* MoAl3 (P63/mmc): DFT (PBEsol) unit cell volume 119.2 Å³, number of formula units Z 2
* In3BP2Sb2 (Pm): SevenNet-l3i5 (machine-learned potential) unit cell volume 189.3 Å³, number of formula units Z 1, volume per atom 23.67 Å³
* cadmium mercury selenide CdHg2Se3 (Cmc21): AM05 volume of the unit cell (24 atoms) 686.9 Å³, volume per atom 28.62 Å³
* α-iron: DFT (LDA) unit-cell volume 20.99 Å³, number of atoms in the cell 2
* aluminum nitride (AlN) (Fm-3m): DFT (PBE) conventional cell volume 67.33 Å³, number of atoms in the cell 8
* CuPt-ordered In0.5Al0.5P (R3m): PET-OMat-S (machine-learned potential) cell volume V (hexagonal axes, 12 atoms) 282.0 Å³
* Sn6Se5Te (C2/m): BLYP unit-cell volume (24 atoms) 751.1 Å³
* InGa5Bi6 intermetallic (P3m1): PET-OMAD-S (machine-learned potential) volume of the unit cell 392.3 Å³, number of atoms in the cell 12
* Li2PbGeS4 (I-42m): revPBE+D3 volume of the conventional unit cell 317.8 Å³, number of formula units Z 2
* yttrium scandium indium nitride YSc2InN4 (P4/mmm): DFT (PBE) volume of the conventional unit cell 102.2 Å³, number of atoms in the cell 8
* Sn2Ge5C (Cmm2): DFT (PBEsol) unit-cell volume (Z = 2) 356.3 Å³
* Nb3VAu2 intermetallic (P1): SevenNet-l3i5 (machine-learned potential) (remark: doubtful: it relaxed to a cell whose proportions differ from the given one's by over 8%) unit cell volume 104.1 Å³, number of formula units Z 1, volume per atom 17.35 Å³